First-principles data

orthorhombic SnS (100)/cubic Si (110) heterointerface, fit 2 by r2SCAN+rVV10 with HSE06 band edges => band offset VBM(SnS) − VBM(Si) -0.0747 eV, band offset CBM(SnS) − CBM(Si) 0.0383 eV
β-TeO$_{3}$ (01$\bar{1}$2)/TiSi2-type RuAl$_{2}$ (101) heterointerface by r2SCAN+rVV10 with HSE06 band edges => band offset VBM(TeO$_{3}$) − VBM(RuAl$_{2}$) -3.43 eV, band offset CBM(TeO$_{3}$) − CBM(RuAl$_{2}$) -0.876 eV
rhombohedral CaCN$_{2}$ (11$\bar{2}$0)/trigonal SnSe$_{2}$ (0001) heterointerface by r2SCAN+rVV10 with HSE06 band edges => band offset VBM(CaCN$_{2}$) − VBM(SnSe$_{2}$) 0.39 eV, band offset CBM(CaCN$_{2}$) − CBM(SnSe$_{2}$) 3.98 eV
tetragonal Bi$_{2}$O$_{2}$Te (101)/cubic CdF$_{2}$ (111) heterointerface by r2SCAN+rVV10 with HSE06 band edges => band offset VBM(Bi$_{2}$O$_{2}$Te) − VBM(CdF$_{2}$) 4.76 eV
monoclinic Cu$_{2}$SnS$_{3}$ (010)/cubic AlAs (100) heterointerface by r2SCAN+rVV10 with HSE06 band edges => band offset VBM(Cu$_{2}$SnS$_{3}$) − VBM(AlAs) 0.468 eV, band offset CBM(Cu$_{2}$SnS$_{3}$) − CBM(AlAs) -0.910 eV
orthorhombic BaGeO$_{3}$ (001)/tetragonal SnO$_{2}$ (101) heterointerface by r2SCAN+rVV10 with HSE06 band edges => band offset VBM(BaGeO$_{3}$) − VBM(SnO$_{2}$) -0.738 eV, band offset CBM(BaGeO$_{3}$) − CBM(SnO$_{2}$) 1.91 eV
monoclinic La$_{2}$Si$_{2}$O$_{7}$ (011)/cubic Cu$_{3}$NbSe$_{4}$ (110) heterointerface by r2SCAN+rVV10 with HSE06 band edges => band offset VBM(La$_{2}$Si$_{2}$O$_{7}$) − VBM(Cu$_{3}$NbSe$_{4}$) -1.40 eV, band offset CBM(La$_{2}$Si$_{2}$O$_{7}$) − CBM(Cu$_{3}$NbSe$_{4}$) 3.40 eV
R32 Ga7Te10(01-12) on P-4m2 AlGaAs2(112) [zincblende (110)] by r2SCAN+rVV10 with HSE06 band edges => band offset VBM(Ga$_{7}$Te$_{10}$) − VBM(AlGaAs$_{2}$) 0.313 eV, band offset CBM(Ga$_{7}$Te$_{10}$) − CBM(AlGaAs$_{2}$) 0.0507 eV
R-3m CsICl2(01-12) on R-3m AgScO2(0001) by r2SCAN+rVV10 with HSE06 band edges => band offset VBM(CsICl$_{2}$) − VBM(AgScO$_{2}$) -0.69 eV, band offset CBM(CsICl$_{2}$) − CBM(AgScO$_{2}$) -1.01 eV
R-3m AgScO2(01-12) on Pnnm RuAs2(101) by r2SCAN+rVV10 with HSE06 band edges => band offset VBM(AgScO$_{2}$) − VBM(RuAs$_{2}$) -1.87 eV, band offset CBM(AgScO$_{2}$) − CBM(RuAs$_{2}$) 0.652 eV
I-42m Cu2HgGeS4(001) on Amm2 BaTiO3(100) by r2SCAN+rVV10 with HSE06 band edges => band offset VBM(Cu$_{2}$HgGeS$_{4}$) − VBM(BaTiO$_{3}$) 1.67 eV, band offset CBM(Cu$_{2}$HgGeS$_{4}$) − CBM(BaTiO$_{3}$) -0.766 eV
half-Heusler yttrium platinum antimonide (110)/monoclinic PrCuS2 (001) heterostructure by r2SCAN+rVV10 with HSE06 band edges (remark: 4f levels left out) => band offset VBM(YPtSb) − VBM(PrCuS$_{2}$) 1.77 eV, band offset CBM(YPtSb) − CBM(PrCuS$_{2}$) 0.36 eV